Simulation summary

A N monovacancy in Ga27As26N (P1) was studied in r²SCAN with HSE06 band edges, where its zero phonon line (electron capture at charge 0) equals 0.66 eV, its relaxation energy (electron capture at charge 0) equals 0.31 eV, its mean phonon energy (electron capture at charge 0) equals 17 meV, its lower bound on the Huang Rhys factor (electron capture at charge 0) equals 18.5, its classical barrier to nonradiative capture (electron capture at charge 0) equals 0.10 eV and its emission peak if radiative (electron capture at charge 0) equals 0.35 eV.

Within r²SCAN with HSE06 band edges, a Cr-on-Zn substitution in Cd2ZnO3 (Imm2) (remark: further charges may be stable; Its formation energy is below zero at every Fermi level, so either the crystal takes up this defect in bulk, or a competing phase that would limit it isn't listed) is found to have a zero phonon line (electron capture at charge +3) of 0.96 eV, a relaxation energy (electron capture at charge +3) of 0.59 eV, a mean phonon energy (electron capture at charge +3) of 74 meV, a lower bound on the Huang Rhys factor (electron capture at charge +3) of 8.1 and a classical barrier to nonradiative capture (electron capture at charge +3) of 0.05 eV.

Within r²SCAN with HSE06 band edges, a Zr-on-Y substitution in y-Y2Si2O7 (remark: further charges may be stable) is found to have a zero phonon line (hole capture at charge 0) of 5.31 eV, a relaxation energy (hole capture at charge 0) of 1.05 eV, a mean phonon energy (hole capture at charge 0) of 79 meV, a lower bound on the Huang Rhys factor (hole capture at charge 0) of 13.3, a classical barrier to nonradiative capture (hole capture at charge 0) of 4.30 eV and an emission peak if radiative (hole capture at charge 0) of 4.25 eV.

Within r²SCAN+rVV10 with HSE06 band edges, F in an interstitial position in h-BN (P6_3/mmc) (remark: further charges may be stable) is found to have a zero phonon line (electron capture at charge 0) of 4.08 eV, a relaxation energy (electron capture at charge 0) of 0.94 eV, a mean phonon energy (electron capture at charge 0) of 107 meV, a classical barrier to nonradiative capture (electron capture at charge 0) of 2.64 eV, an emission peak if radiative (electron capture at charge 0) of 3.14 eV and an emission width at 300 K (electron capture at charge 0) of 0.76 eV.

F on O's site in Ba2HfTiO6 (P4mm) (site 1b at 0.5 0.5 0.96) was studied in r²SCAN with HSE06 band edges (remark: further charges may be stable), where its zero phonon line (hole capture at charge 0) equals 3.48 eV, its relaxation energy (hole capture at charge 0) equals 0.85 eV, its mean phonon energy (hole capture at charge 0) equals 77 meV, its lower bound on the Huang Rhys factor (hole capture at charge 0) equals 11.0, its classical barrier to nonradiative capture (hole capture at charge 0) equals 2.04 eV and its emission peak if radiative (hole capture at charge 0) equals 2.63 eV.

Within r²SCAN with HSE06 band edges, a F self-interstitial in BiB2O4F (P3_2) is found to have a zero phonon line (electron capture at charge 0) of 4.71 eV, a relaxation energy (electron capture at charge 0) of 2.31 eV, a mean phonon energy (electron capture at charge 0) of 76 meV, a classical barrier to nonradiative capture (electron capture at charge 0) of 0.62 eV, an emission peak if radiative (electron capture at charge 0) of 2.40 eV and an emission width at 300 K (electron capture at charge 0) of 1.04 eV.

Within r²SCAN with HSE06 band edges, a N-on-O substitution in α-quartz-type BAsO4 (Wyckoff 6c, x = 0.13, y = 0.72, z = 0.29) is found to have a zero phonon line (hole capture at charge -1) of 3.34 eV, a relaxation energy (hole capture at charge -1) of 1.06 eV, a mean phonon energy (hole capture at charge -1) of 101 meV, a lower bound on the Huang Rhys factor (hole capture at charge -1) of 10.5, a classical barrier to nonradiative capture (hole capture at charge -1) of 1.23 eV and an emission peak if radiative (hole capture at charge -1) of 2.28 eV.

A Mg-on-Al substitution in huntite-type YAl3(BO3)4 was studied in r²SCAN with HSE06 band edges (remark: further charges may be stable), where its zero phonon line (electron capture at charge 0) equals 5.62 eV, its relaxation energy (electron capture at charge 0) equals 1.40 eV, its mean phonon energy (electron capture at charge 0) equals 101 meV, its lower bound on the Huang Rhys factor (electron capture at charge 0) equals 13.9, its classical barrier to nonradiative capture (electron capture at charge 0) equals 3.20 eV and its emission peak if radiative (electron capture at charge 0) equals 4.23 eV.